ThSe2 (thorium diselenide) (Pnma) by r2SCAN+SOC (remark: The undoped crystal's own electrons and holes change the coefficient by 10 μV/K or more up to 10¹⁸ per cm³ at 900 K, and the second set's often at heavier doping and lower temperature too. Those values hang on the gap, and on giving electrons and holes the same relaxation time. r2SCAN usually makes a gap too narrow. HSE06 gives these bands a gap of 1.03 eV) → undoped conductivity over relaxation time (600 K) 0.0016 ×10¹⁸ per Ω m s, undoped conductivity over relaxation time (900 K) 0.042 ×10¹⁸ per Ω m s
Ag2SiTe2Se (Cmc2_1) by r2SCAN+SOC (remark: The undoped crystal's own electrons and holes change the coefficient by 10 μV/K or more up to 10¹⁸ per cm³ at 600 K and up to 10¹⁹ at 900 K, and the second set's often at heavier doping and lower temperature too. Those values hang on the gap, and on giving electrons and holes the same relaxation time. r2SCAN usually makes a gap too narrow. HSE06 gives these bands a gap of 1.03 eV) → undoped conductivity over relaxation time (600 K) 0.0088 ×10¹⁸ per Ω m s, undoped conductivity over relaxation time (900 K) 0.11 ×10¹⁸ per Ω m s
K2Se2 (potassium diselenide) (P-62m) by r2SCAN+SOC (remark: The undoped crystal's own electrons and holes change the coefficient by 10 μV/K or more up to 10¹⁹ per cm³ at 900 K, and the second set's often at heavier doping and lower temperature too. Those values, of which some even have their sign reversed, hang on the gap, and on giving electrons and holes the same relaxation time. r2SCAN usually makes a gap too narrow. HSE06 gives these bands a gap of 1.54 eV) → undoped conductivity over relaxation time (600 K) 0.0015 ×10¹⁸ per Ω m s, undoped conductivity over relaxation time (900 K) 0.059 ×10¹⁸ per Ω m s
ordered Ga0.75Al0.25P (P-43m) by r2SCAN+SOC → undoped conductivity over relaxation time (900 K) 0.00015 ×10¹⁸ per Ω m s
PbIF (P4/nmm) by r2SCAN+SOC → undoped conductivity over relaxation time (a, 900 K) 8.6e-05 ×10¹⁸ per Ω m s, undoped conductivity over relaxation time (c, 900 K) 4e-05 ×10¹⁸ per Ω m s
PtHg4 intermetallic (Im-3m) by r2SCAN+SOC (remark: The undoped crystal's own electrons and holes change the coefficient by 10 μV/K or more up to 10²¹ per cm³ at 300 K, up to 10²¹ at 600 K and up to 10²¹ at 900 K, and the second set's often at heavier doping and lower temperature too. Those values hang on the overlap, and on giving electrons and holes the same relaxation time. HSE06 gives these bands no gap) → undoped conductivity over relaxation time (300 K) 160 ×10¹⁸ per Ω m s, undoped conductivity over relaxation time (600 K) 160 ×10¹⁸ per Ω m s, undoped conductivity over relaxation time (900 K) 160 ×10¹⁸ per Ω m s
D024 TiPt3 by r2SCAN+SOC (remark: The undoped crystal's own electrons and holes change the coefficient by 10 μV/K or more up to 10²¹ per cm³ at 300 K, up to 10²¹ at 600 K and up to 10²¹ at 900 K, and the second set's often at heavier doping and lower temperature too. Those values, of which some even have their sign reversed, hang on the overlap, and on giving electrons and holes the same relaxation time. HSE06 gives these bands no gap) → undoped conductivity over relaxation time (300 K) 30 ×10¹⁸ per Ω m s, undoped conductivity over relaxation time (600 K) 40 ×10¹⁸ per Ω m s, undoped conductivity over relaxation time (900 K) 53 ×10¹⁸ per Ω m s
CaBi2 intermetallic (Cmcm) by r2SCAN+SOC (remark: The undoped crystal's own electrons and holes change the coefficient by 10 μV/K or more up to 10²¹ per cm³ at 300 K, up to 10²¹ at 600 K and up to 10²¹ at 900 K, and the second set's often at heavier doping and lower temperature too. Those values, of which some even have their sign reversed, hang on the overlap, and on giving electrons and holes the same relaxation time. r2SCAN can close a real gap) → undoped conductivity over relaxation time (300 K) 220 ×10¹⁸ per Ω m s, undoped conductivity over relaxation time (600 K) 210 ×10¹⁸ per Ω m s, undoped conductivity over relaxation time (900 K) 210 ×10¹⁸ per Ω m s
TaS3 (tantalum trisulfide) (P2_1/m) by HSE06+SOC → undoped conductivity over relaxation time (best conducting, 300 K) 0.00034 ×10¹⁸ per Ω m s, undoped conductivity over relaxation time (best conducting, 600 K) 0.10 ×10¹⁸ per Ω m s, undoped conductivity over relaxation time (best conducting, 900 K) 0.87 ×10¹⁸ per Ω m s, undoped conductivity over relaxation time (second, 300 K) 0.00023 ×10¹⁸ per Ω m s, undoped conductivity over relaxation time (second, 600 K) 0.070 ×10¹⁸ per Ω m s, undoped conductivity over relaxation time (second, 900 K) 0.54 ×10¹⁸ per Ω m s
AgIn5Se4S4 (P-42m) by r2SCAN+SOC (remark: The undoped crystal's own electrons and holes change the coefficient by 10 μV/K or more up to 10¹⁸ per cm³ at 600 K and up to 10¹⁹ at 900 K, and the second set's often at heavier doping and lower temperature too. Those values, of which some even have their sign reversed, hang on the gap, and on giving electrons and holes the same relaxation time. r2SCAN usually makes a gap too narrow. HSE06 gives these bands a gap of 1.21 eV) → undoped conductivity over relaxation time (600 K) 0.013 ×10¹⁸ per Ω m s, undoped conductivity over relaxation time (900 K) 0.18 ×10¹⁸ per Ω m s
SmCuSn (P63mc) by HSE06 hybrid DFT → undoped conductivity over relaxation time (300 K) 82 ×10¹⁸ per Ω m s, undoped conductivity over relaxation time (600 K) 82 ×10¹⁸ per Ω m s, undoped conductivity over relaxation time (900 K) 83 ×10¹⁸ per Ω m s
cobalt triphosphide skutterudite by r2SCAN+SOC (remark: The undoped crystal's own electrons and holes change the coefficient by 10 μV/K or more up to 10¹⁹ per cm³ at 300 K, up to 10¹⁹ at 600 K and up to 10²⁰ at 900 K, and the second set's often at heavier doping and lower temperature too. Those values hang on the overlap, and on giving electrons and holes the same relaxation time. r2SCAN can close a real gap. HSE06 gives these bands a gap of 0.17 eV) → undoped conductivity over relaxation time (300 K) 2.9 ×10¹⁸ per Ω m s, undoped conductivity over relaxation time (600 K) 5.7 ×10¹⁸ per Ω m s, undoped conductivity over relaxation time (900 K) 8.9 ×10¹⁸ per Ω m s
Ca3ZnON2 (P4/mmm) by HSE06+SOC → undoped conductivity over relaxation time (900 K) 0.0012 ×10¹⁸ per Ω m s
BaSe3 (barium triselenide) (P-42_1m) by HSE06+SOC → undoped conductivity over relaxation time (900 K) 0.00010 ×10¹⁸ per Ω m s
AsP3 (Cm) by HSE06+SOC → undoped conductivity over relaxation time (best conducting, 300 K) 0.00012 ×10¹⁸ per Ω m s, undoped conductivity over relaxation time (best conducting, 600 K) 0.073 ×10¹⁸ per Ω m s, undoped conductivity over relaxation time (best conducting, 900 K) 0.77 ×10¹⁸ per Ω m s, undoped conductivity over relaxation time (second, 300 K) 8.8e-05 ×10¹⁸ per Ω m s, undoped conductivity over relaxation time (second, 600 K) 0.054 ×10¹⁸ per Ω m s, undoped conductivity over relaxation time (second, 900 K) 0.58 ×10¹⁸ per Ω m s
RuSi4P4 (P1) by r2SCAN+SOC → undoped conductivity over relaxation time (900 K) 0.00044 ×10¹⁸ per Ω m s
CaC2 (I4/mmm) by r2SCAN+SOC → undoped conductivity over relaxation time (900 K) 0.00047 ×10¹⁸ per Ω m s
ZnSnAsP (Cc) by r2SCAN+SOC (remark: The undoped crystal's own electrons and holes change the coefficient by 10 μV/K or more up to 10¹⁸ per cm³ at 900 K, and the second set's often at heavier doping and lower temperature too. Those values hang on the gap, and on giving electrons and holes the same relaxation time. r2SCAN usually makes a gap too narrow. HSE06 gives these bands a gap of 1.14 eV) → undoped conductivity over relaxation time (best conducting, 600 K) 0.0032 ×10¹⁸ per Ω m s, undoped conductivity over relaxation time (best conducting, 900 K) 0.062 ×10¹⁸ per Ω m s, undoped conductivity over relaxation time (second, 600 K) 0.0027 ×10¹⁸ per Ω m s, undoped conductivity over relaxation time (second, 900 K) 0.054 ×10¹⁸ per Ω m s, undoped conductivity over relaxation time (third, 600 K) 0.0024 ×10¹⁸ per Ω m s, undoped conductivity over relaxation time (third, 900 K) 0.047 ×10¹⁸ per Ω m s
indium sulfide In4S3 (Pnnm) by HSE06+SOC → undoped conductivity over relaxation time (a, 600 K) 0.00017 ×10¹⁸ per Ω m s, undoped conductivity over relaxation time (a, 900 K) 0.0090 ×10¹⁸ per Ω m s, undoped conductivity over relaxation time (b, 600 K) 0.00022 ×10¹⁸ per Ω m s, undoped conductivity over relaxation time (b, 900 K) 0.012 ×10¹⁸ per Ω m s, undoped conductivity over relaxation time (c, 600 K) 0.00012 ×10¹⁸ per Ω m s, undoped conductivity over relaxation time (c, 900 K) 0.0072 ×10¹⁸ per Ω m s
SrSnTe2 (P4/mmm) by r2SCAN+SOC (remark: The undoped crystal's own electrons and holes change the coefficient by 10 μV/K or more up to 10¹⁸ per cm³ at 600 K and up to 10¹⁹ at 900 K, and the second set's often at heavier doping and lower temperature too. Those values hang on the gap, and on giving electrons and holes the same relaxation time. r2SCAN usually makes a gap too narrow. HSE06 gives these bands a gap of 0.50 eV) → undoped conductivity over relaxation time (300 K) 0.0013 ×10¹⁸ per Ω m s, undoped conductivity over relaxation time (600 K) 0.097 ×10¹⁸ per Ω m s, undoped conductivity over relaxation time (900 K) 0.64 ×10¹⁸ per Ω m s
barium nickel sulfide BaNi2S4 (P2_1/m) by r2SCAN+SOC (remark: The undoped crystal's own electrons and holes change the coefficient by 10 μV/K or more up to 10¹⁸ per cm³ at 600 K and up to 10²⁰ at 900 K, and the second set's often at heavier doping and lower temperature too. Those values, of which some even have their sign reversed, hang on the gap, and on giving electrons and holes the same relaxation time. r2SCAN usually makes a gap too narrow. HSE06 gives these bands a gap of 1.95 eV) → undoped conductivity over relaxation time (600 K) 0.0058 ×10¹⁸ per Ω m s, undoped conductivity over relaxation time (900 K) 0.12 ×10¹⁸ per Ω m s
CuAu-I ordered In0.5Ga0.5As by r2SCAN+SOC (remark: The undoped crystal's own electrons and holes change the coefficient by 10 μV/K or more up to 10¹⁸ per cm³ at 600 K and up to 10¹⁹ at 900 K, and the second set's often at heavier doping and lower temperature too. Those values, of which some even have their sign reversed, hang on the gap, and on giving electrons and holes the same relaxation time. r2SCAN usually makes a gap too narrow. HSE06 gives these bands a gap of 0.59 eV) → undoped conductivity over relaxation time (a, 300 K) 0.0038 ×10¹⁸ per Ω m s, undoped conductivity over relaxation time (a, 600 K) 0.16 ×10¹⁸ per Ω m s, undoped conductivity over relaxation time (a, 900 K) 0.67 ×10¹⁸ per Ω m s, undoped conductivity over relaxation time (c, 300 K) 0.0028 ×10¹⁸ per Ω m s, undoped conductivity over relaxation time (c, 600 K) 0.12 ×10¹⁸ per Ω m s, undoped conductivity over relaxation time (c, 900 K) 0.53 ×10¹⁸ per Ω m s
CuScHfSe4 (Imma) by r2SCAN+SOC (remark: The undoped crystal's own electrons and holes change the coefficient by 10 μV/K or more up to 10¹⁹ per cm³ at 300 K, up to 10²⁰ at 600 K and up to 10²⁰ at 900 K, and the second set's often at heavier doping and lower temperature too. Those values, of which some even have their sign reversed, hang on the gap, and on giving electrons and holes the same relaxation time. r2SCAN usually makes a gap too narrow. HSE06 gives these bands a gap of 0.47 eV) → undoped conductivity over relaxation time (300 K) 0.72 ×10¹⁸ per Ω m s, undoped conductivity over relaxation time (600 K) 2.1 ×10¹⁸ per Ω m s, undoped conductivity over relaxation time (900 K) 4.0 ×10¹⁸ per Ω m s
AuI (P42/ncm) by r2SCAN+SOC → undoped conductivity over relaxation time (900 K) 0.0015 ×10¹⁸ per Ω m s
strontium lanthanum phosphide Sr3LaP3 (P2_13) by HSE06+SOC → undoped conductivity over relaxation time (900 K) 0.00013 ×10¹⁸ per Ω m s
InSbTe3 (R3m) by HSE06+SOC → undoped conductivity over relaxation time (300 K) 0.25 ×10¹⁸ per Ω m s, undoped conductivity over relaxation time (600 K) 2.1 ×10¹⁸ per Ω m s, undoped conductivity over relaxation time (900 K) 5.5 ×10¹⁸ per Ω m s
Bi2Se2S (Immm) by HSE06+SOC → undoped conductivity over relaxation time (c, 300 K) 0.059 ×10¹⁸ per Ω m s, undoped conductivity over relaxation time (c, 600 K) 0.48 ×10¹⁸ per Ω m s, undoped conductivity over relaxation time (c, 900 K) 1.5 ×10¹⁸ per Ω m s
SiS (Cmc21) by r2SCAN+SOC (remark: The undoped crystal's own electrons and holes change the coefficient by 10 μV/K or more up to 10¹⁹ per cm³ at 600 K and up to 10¹⁹ at 900 K, and the second set's often at heavier doping and lower temperature too. Those values, of which some even have their sign reversed, hang on the gap, and on giving electrons and holes the same relaxation time. r2SCAN usually makes a gap too narrow. HSE06 gives these bands a gap of 0.83 eV) → undoped conductivity over relaxation time (300 K) 0.0025 ×10¹⁸ per Ω m s, undoped conductivity over relaxation time (600 K) 0.21 ×10¹⁸ per Ω m s, undoped conductivity over relaxation time (900 K) 1.1 ×10¹⁸ per Ω m s
Ag3SbS3 (silver thioantimonite) (P2_1/c) by r2SCAN+SOC → undoped conductivity over relaxation time (best conducting, 900 K) 0.00035 ×10¹⁸ per Ω m s, undoped conductivity over relaxation time (second, 900 K) 0.00032 ×10¹⁸ per Ω m s, undoped conductivity over relaxation time (third, 900 K) 0.00027 ×10¹⁸ per Ω m s
strontium platinum phosphide SrPt4P6 (C2/c) by r2SCAN+SOC (remark: The undoped crystal's own electrons and holes change the coefficient by 10 μV/K or more up to 10¹⁸ per cm³ at 600 K and up to 10¹⁹ at 900 K, and the second set's often at heavier doping and lower temperature too. Those values, of which some even have their sign reversed, hang on the gap, and on giving electrons and holes the same relaxation time. r2SCAN usually makes a gap too narrow. HSE06 gives these bands a gap of 0.84 eV) → undoped conductivity over relaxation time (best conducting, 300 K) 5.6e-05 ×10¹⁸ per Ω m s, undoped conductivity over relaxation time (best conducting, 600 K) 0.042 ×10¹⁸ per Ω m s, undoped conductivity over relaxation time (best conducting, 900 K) 0.48 ×10¹⁸ per Ω m s, undoped conductivity over relaxation time (second, 300 K) 4.2e-05 ×10¹⁸ per Ω m s, undoped conductivity over relaxation time (second, 600 K) 0.033 ×10¹⁸ per Ω m s, undoped conductivity over relaxation time (second, 900 K) 0.38 ×10¹⁸ per Ω m s
Ag2SiSe3 (P2_1/c) by r2SCAN+SOC (remark: The undoped crystal's own electrons and holes change the coefficient by 10 μV/K or more up to 10¹⁸ per cm³ at 900 K, and the second set's often at heavier doping and lower temperature too. Those values hang on the gap, and on giving electrons and holes the same relaxation time. r2SCAN usually makes a gap too narrow. HSE06 gives these bands a gap of 1.68 eV) → undoped conductivity over relaxation time (best conducting, 900 K) 0.0095 ×10¹⁸ per Ω m s, undoped conductivity over relaxation time (second, 900 K) 0.0078 ×10¹⁸ per Ω m s, undoped conductivity over relaxation time (third, 900 K) 0.0076 ×10¹⁸ per Ω m s
molybdenum cobalt boride MoCoB (Pnma) by HSE06+SOC → undoped conductivity over relaxation time (300 K) 100 ×10¹⁸ per Ω m s, undoped conductivity over relaxation time (600 K) 110 ×10¹⁸ per Ω m s, undoped conductivity over relaxation time (900 K) 120 ×10¹⁸ per Ω m s